HSEsol predicts that CuBC4N4 (P-43m) (-4.5% uniaxial strain along [001]) has an atomic volume of 15.5 Å³/atom.

DFT-r2SCAN predicts that MnPd3Zn2 (P2/m) has a bulk modulus of 153 GPa.

HSE06+D3(BJ) predicts that Mo2S2Se4Ti (P3m1) (uniaxial [1-100] strain of -1%) has a calculated band gap of 0.00 eV.

DFT-r2SCAN gives Ga4In5 (C2/m) a G-modulus of 7.6 GPa, a Young's modulus E of 21.7 GPa, a Poisson's ratio ν of 0.42, a crystallographic density Dx of 6.76 g/cm3, a bulk modulus of elasticity of 44.9 GPa and a universal anisotropy index A^U of 4.0.

r²SCAN+rVV10 gives KPdPu2Se4 (Cmcm) a Vzz at the K nucleus of 0.48 ×10²¹ V/m², a η of the EFG at K of 0.09, an absolute value of eQV_zz/h at the potassium nucleus of 0.701 MHz and a highest K NQR frequency of 0.351 MHz.

r²SCAN with HSE06 band edges predicts that a lithium substitutional on lead in O8Pb5S (P21/c) (site multiplicity 4, Wyckoff letter e, coordinates 0.38 0.06 0.62) (remark: further charges may be stable) has a number of singly occupied orbitals in the 0 charge state of 1 and a number of singly occupied orbitals in the -1 charge state of 0.00.

DFT-r2SCAN predicts that SrMg3Si3 (Cmcm) has a mean net atomic charge of Sr from Bader analysis of 1.35 e, a mean net atomic charge of Mg from Bader analysis of 1.54 e and a mean net atomic charge of Si from Bader analysis of -1.99 e.

DFT-PBEsol gives Lu2NiZn (Amm2) a bulk modulus of 81 GPa.

DFT-r2SCAN predicts that CuGe3La2Zn4 (P-4m2) has a reflectance at 450 nm of 52 %, a reflectance at 550 nm of 54 %, a reflectance at 633 nm of 54 % and a reflectance at 650 nm of 54 %.

PBEsol+DMFT at 600 K with a fixed double counting gives tetragonal BFe2 (double counting: fixed, bands: pbesol, kelvin: 600) a DMFT magnetic-ion character of the band-edge states (lesser of the two edge values, 0 if there is no gap or a broad band defines it) of 0.00 %.

DFT-PBEsol gives Mn substituting for Cr (site 1 of 2) in Cr3C2 (Cmcm) (1 in 18) a ΔE_sub of 0.06 eV.

PET-OMAD-S (machine-learned potential) gives Mo3TaTi2 (Cmmm) a GH of 29.54 GPa, a Young's modulus (Voigt–Reuss–Hill average) of 83.93 GPa, a νH of 0.421, a longitudinal wave velocity of the polycrystalline aggregate of 4.648 km/s, a transverse acoustic velocity vT in polycrystalline form of 1.721 km/s and a Debye temperature ΘD from the average sound velocity of 232.5 K.

a learned potential gives a-(SiO2)0.734(Al2O3)0.146(Sc2O3)0.12 a dens. of 2.551 g/cm3, an atomic number density of 71.825 atoms/nm³ and an average cation coordination number of 4.338.

DFT-r2SCAN predicts that a (010)-oriented N2Ti2WZr surface (Amm2) (3.5 Å thick) has a mean NN distance of 2.076 Å, a slab thickness d between the centres of the outermost atoms of 2.622 Å and a minimum nearest-neighbour distance of 2.028 Å.

PBEsol+SOC predicts that Bi4Sc5Se (I4/mmm) has a plasma frequency of 2.5 eV, a r.m.s. band velocity at the Fermi level of 0.42 ×10⁶ m/s, a N(EF) for both spins of 0.34 per eV per atom, an electron–phonon mass-enhancement parameter λ of 0.38, an electron-phonon coupling parameter for transport of 0.48 and a λtr-weighted median phonon energy of 9.2 meV.

DFT-r2SCAN predicts that BeTe4Zn3 (Pm) has an avg. NN distance at the Be site (4 neighbors) of 2.498 Å.